Simulation summary

When AuAgCu2In (R3m) is calculated with LDA (VWN), the density of states within about 0.2 eV of the Fermi energy is 0.323 states/eV per atom.
We ran LDA (VWN) on SrLuPt2Ga2 (P-3m1, trigonal) and found that its density of states within about 0.2 eV of the Fermi energy is 0.528 states/eV per atom.
When LaRuPbSi (P21/m, monoclinic) is calculated with r²SCAN, the density of states within about 0.2 eV of the Fermi energy is 0.382 states/eV per atom, the modulus of rigidity (Hill average) is 49.24 GPa, the E_Hill is 126.3 GPa, the Poisson's ratio (Voigt–Reuss–Hill average) is 0.283, the longitudinal wave velocity of the polycrystalline aggregate is 4.301 km/s and the polycrystalline shear wave velocity is 2.367 km/s.
When the (001) surface of SrIrIn2 (Cmcm) (12.1 Å film) is calculated with GGA-PBEsol, the density of states within about 0.2 eV of the Fermi energy is 0.575 states/eV per atom.
We ran HSE on Al2In2PAs3 (C2/m) (+1.2% biaxial strain in the (001) plane) and found that its density of states within about 0.2 eV of the Fermi energy is 0.309 states/eV per atom, its strain energy is 2.821 meV atom⁻¹ and its average in-plane stress (tensile positive) is 1.827 GPa.
When TiNbMoGe (P4mm, tetragonal) is calculated with AM05, the density of states within about 0.2 eV of the Fermi energy is 0.708 states/eV per atom and the mean Fermi speed is 3.495 10⁵ m/s.
When MgFeNi2C (P4/mmm, tetragonal) (-0.5% uniaxial strain along [100]) is calculated with LDA, the density of states within about 0.2 eV of the Fermi energy is 0.620 states/eV per atom and the largest local spin magnetic moment μ_spin is 0.000 μ_B.
We ran LDA (VWN) on ordered Ti0.5Hf0.5S0.5Se1.5 (P3m1, trigonal) (at 1.5 GPa) and found that its density of states within about 0.2 eV of the Fermi energy is 0.196 states/eV per atom.
We ran r²SCAN on Mg3Ag2Ga9(100) surface (C2/m, monoclinic) (12.0 Å film) (remark: doubtful) and found that its density of states within about 0.2 eV of the Fermi energy is 0.316 states/eV per atom.
When Sc2TiCu (P4/mmm, tetragonal) is calculated with AM05, the density of states within about 0.2 eV of the Fermi energy is 1.182 states/eV per atom and the mean Fermi speed is 2.362 10⁵ m/s.
We ran SG4 on Ni3InSn2 (P6/mmm, hexagonal) (+3% biaxial strain in the (0001) plane) and found that its density of states within about 0.2 eV of the Fermi energy is 0.366 states/eV per atom, its strain energy is 22.10 meV atom⁻¹ and its average in-plane stress (tensile positive) is 6.588 GPa.
We ran HSE on the (001) surface of VRh2 (Pnma) (15.3 Å film) and found that its density of states within about 0.2 eV of the Fermi energy is 0.552 states/eV per atom.
We ran GGA-PBEsol on IrSi2 (P-62m, hexagonal) and found that its density of states within about 0.2 eV of the Fermi energy is 0.545 states/eV per atom.
We ran HISS on LiHf2Cl6 (P-31m, trigonal) (at 1 GPa) and found that its density of states within about 0.2 eV of the Fermi energy is 0.531 states/eV per atom.
We ran GGA-PBEsol on Co2GaGe (Fm-3m, cubic) (+3% biaxial strain in the (001) plane) and found that its density of states within about 0.2 eV of the Fermi energy is 0.490 states/eV per atom, its mean Fermi speed is 3.801 10⁵ m/s, its electron spin polarization in an energy window around EF is 19.99 %, its largest local spin magnetic moment μ_spin is 0.639 μ_B, its strain energy is 16.05 meV atom⁻¹ and its average in-plane stress (tensile positive) is 7.103 GPa.
We ran rev-vdW-DF2 on CdZn2As2 (R-3m, rhombohedral) and found that its density of states within about 0.2 eV of the Fermi energy is 0.373 states/eV per atom.
We ran AM05 on In4NAs3 (Pmm2, orthorhombic) (+0.75% biaxial strain in the (001) plane) and found that its density of states within about 0.2 eV of the Fermi energy is 0.038 states/eV per atom.
We ran TM on Cs (R-3m) and found that its density of states within about 0.2 eV of the Fermi energy is 1.318 states/eV per atom, its mean Fermi speed is 5.225 10⁵ m/s, its directionally averaged bare plasma frequency is 3.009 eV, its ħω_p,ab is 3.003 eV, its free-carrier plasma energy in the c direction is 3.022 eV and its direction-averaged ρλ is 29.14 10⁻¹⁶ Ω m².
We ran r2SCAN+rVV10 on Zr2Ir2SnAl (P-6m2) and found that its density of states within about 0.2 eV of the Fermi energy is 0.614 states/eV per atom.
We ran HISS+SOC on TaWMoN3 (R3) and found that its density of states within about 0.2 eV of the Fermi energy is 0.382 states/eV per atom.
When PdNi3Si4 (Amm2, orthorhombic) (+2% biaxial strain in the (100) plane) is calculated with r2SCAN+rVV10, the density of states within about 0.2 eV of the Fermi energy is 0.270 states/eV per atom, the strain energy is 5.641 meV atom⁻¹ and the average in-plane stress (tensile positive) is 3.486 GPa.
We ran r²SCAN on Mg2PtPd (Cmmm, orthorhombic) and found that its density of states within about 0.2 eV of the Fermi energy is 0.215 states/eV per atom, its mean Fermi speed is 10.50 10⁵ m/s, its directionally averaged bare plasma frequency is 6.755 eV and its direction-averaged ρλ is 13.04 10⁻¹⁶ Ω m².
We ran r²SCAN on a (110) film of CrIr4 (about 8 Å thick ({210} on the underlying cubic axes), with Co for the outermost Ir) and found that its density of states within about 0.2 eV of the Fermi energy is 0.953 states/eV per atom, its electron spin polarization in an energy window around EF is 14.58 % and its largest local spin magnetic moment μ_spin is 2.617 μ_B.
We ran TASK on CoNiTe2O2 (P4mm, tetragonal) (+1.2% biaxial strain in the (001) plane) and found that its density of states within about 0.2 eV of the Fermi energy is 0.516 states/eV per atom, its electron spin polarization in an energy window around EF is -9.24 % and its largest local spin magnetic moment μ_spin is 2.507 μ_B.
When V2Pt3Ir3 (P-6m2, hexagonal) is calculated with LDA, the density of states within about 0.2 eV of the Fermi energy is 0.810 states/eV per atom.
When NbAu (P4/nmm, tetragonal) is calculated with r²SCAN, the density of states within about 0.2 eV of the Fermi energy is 0.816 states/eV per atom and the mean Fermi speed is 4.969 10⁵ m/s.
We ran HISS on a film with its surfaces parallel to the (001) planes of ordered Mg2In2.5Ga0.5 (about 14 Å thick (on the ordered crystal's own axes), with Hg for the outermost In) (remark: doubtful) and found that its density of states within about 0.2 eV of the Fermi energy is 0.358 states/eV per atom.
We ran HLE17 on UMn2Ge2 (I4/mmm, tetragonal) (+1.2% biaxial strain in the (001) plane) (remark: doubtful) and found that its density of states within about 0.2 eV of the Fermi energy is 0.895 states/eV per atom, its electron spin polarization in an energy window around EF is -43.22 % and its largest local spin magnetic moment μ_spin is 3.609 μ_B.
We ran r2SCAN+rVV10 on GaSb3STe5 (R3m, rhombohedral) (at 4 GPa) and found that its density of states within about 0.2 eV of the Fermi energy is 0.136 states/eV per atom.
When La3SnO2 (I4/mmm, tetragonal) is calculated with LDA, the density of states within about 0.2 eV of the Fermi energy is 0.410 states/eV per atom.
When MgIr2In (Fm-3m) is calculated with HSE, the density of states within about 0.2 eV of the Fermi energy is 0.209 states/eV per atom and the mean Fermi speed is 12.28 10⁵ m/s.
We ran LDA on FePt5(101) surface (P4/mmm, tetragonal) (8.0 Å film) and found that its density of states within about 0.2 eV of the Fermi energy is 1.334 states/eV per atom, its electron spin polarization in an energy window around EF is 2.65 % and its largest local spin magnetic moment μ_spin is 3.037 μ_B.